Calculated properties

We ran r2SCAN+rVV10 with HSE06 band edges on Fd3̄m ZnAl₂O₄(100) grown on R3̄m NaInSe₂(101̄4) and found that its conduction offset (film less substrate) is 2.33 eV.

We ran r2SCAN+rVV10 with HSE06 band edges on I4̄2d CuAlTe₂(110) grown on F4̄3m ZnTe(110) (remark: this method missed its lab check) and found that its conduction offset (film less substrate) is 0.24 eV.